{"formula": "Rb2Mn3S4", "sg": "Ibam, No. 72", "xc": "r2SCAN+rVV10", "average Bader charge of Rb [e]": 0.82, "average Bader charge of Mn [e]": 1.12, "average Bader charge of S [e]": -1.25}
{"formula": "Y2Pt7Ga12", "sg": "P-6, No. 174", "xc": "r²SCAN", "average Bader charge of Y [e]": 1.83, "average Bader charge of Pt [e]": -1.43, "average Bader charge of Ga [e]": 0.53}